DFT results

| Compound | Symmetry | System | Method | Remark | Result |
|---|---|---|---|---|---|
| La2O7SbY | Imma | - | r2SCAN meta-GGA | - | highest polar longitudinal frequency 700 cm-1 |
| Ca2HFCl2 | P-4m2 | - | HSE06+D3(BJ) | - | shear modulus (Hill average) 32.63 GPa; Young's modulus (Hill average) 82.24 GPa; elastic constant C11 107.3 GPa; elastic constant C12 31.41 GPa; elastic constant C13 43.45 GPa; elastic constant C33 69.40 GPa |
| C5H11NO | P2_1/c | - | r2SCAN+rVV10 | - | electrons per atom (filled shells, N 2p) 4.2; band centre from the valence band top (filled shells, N 2p) -4.57 eV |
| MnSeO4·5H2O(011) surface | P-1 | outermost layer O (out of OH), subsurface a half-occupied layer of H, H (out of OH) and H, from the bulk band edges | HSE06 hybrid DFT | - | surface ionization energy 6.85 eV |
| BaMg3Zn | P6_3/mmc | - | r2SCAN meta-GGA | - | plasma frequency 3.68 eV; rms Fermi velocity 4.75 ×10⁵ m/s; resistivity times mean free path 18.9 ×10⁻¹⁶ Ω m²; lowest plasma frequency 3.51 eV; highest plasma frequency 4.00 eV; resistivity times mean free path along best axis 18.2 ×10⁻¹⁶ Ω m² |
| I-copper tungsten sulfide | - | - | r2SCAN + spin-orbit coupling | - | undoped Seebeck coefficient with scattering by density of states (900 K) 324 μV/K |
| InPdPtY | F-43m | - | r2SCAN meta-GGA | - | lattice constant a 6.752 Å; density 10.90 g/cm³; mean distance to the nearest neighbour 2.924 Å |
| ThCu2Sn2 | P4/nmm | - | r2SCAN meta-GGA | - | electrons per atom (filled shells, Th 6d) 2.9; band centre from the Fermi level (filled shells, Th 6d) -2.85 eV; electrons per atom (filled shells, Th 5f) 0.5; band centre from the Fermi level (filled shells, Th 5f) -1.76 eV; electrons per atom (filled shells, Cu 3d) 9.7; band centre from the Fermi level (filled shells, Cu 3d) -3.79 eV |
| Cs2Ni3S4 | Fmmm | - | r2SCAN meta-GGA | - | calculated band gap 1.12 eV |
| Ag4Pt5 | I4/mmm | - | r2SCAN meta-GGA | - | interband ε2 (0.5 eV) 138; interband ε2 (0.75 eV) 78; interband ε2 (1 eV) 47; interband ε2 (1.25 eV) 36; interband ε2 (1.5 eV) 26; interband ε2 (2 eV) 16 |
| CuNbRu2 | P4/mmm | - | r2SCAN meta-GGA | - | volume 14.0 Å³/atom |
| Nb3Se4 | P63/m | - | r2SCAN meta-GGA | - | shear modulus 45 GPa; Young's modulus 113 GPa |
| CuPN2 | I-42d | S on N's site, in equilibrium with the phases into which the crystal would decompose | r2SCAN with HSE06 band edges | - | formation energy with Fermi level in mid gap 3.13 eV |
| calcium magnesium tungstate | P2_1/c | holes | r2SCAN + spin-orbit coupling | The holes are so heavy that they may hop rather than move in bands, which the calculation assumes | highest power factor over relaxation time (300 K) 8.5 ×10¹⁰ W/(m K² s); highest power factor over relaxation time (600 K) 11 ×10¹⁰ W/(m K² s); highest power factor over relaxation time (900 K) 13 ×10¹⁰ W/(m K² s) |
| Sr5Hg2 | C2/c | - | r2SCAN meta-GGA | - | least plasma energy over polarisations 1.54 eV; ratio of the second-greatest to the greatest of the three principal plasma energies 0.99; share of sunlight that a flat surface absorbs 41 %; transmittance of daylight through a film 200 nm thick 0.00 %; plasmonic quality −ε1/ε2 at 555 nm 0.62; reflectance at 555 nm 55 % |
| AuCoIn2Ni2 | P-4m2 | - | r2SCAN meta-GGA | not the ground state | density 10.53 g/cm³; mean distance to the nearest neighbour 2.597 Å; lattice constant a 3.774 Å; lattice constant c 6.675 Å; mean distance from the Ni site to its 9 nearest neighbours 2.649 Å |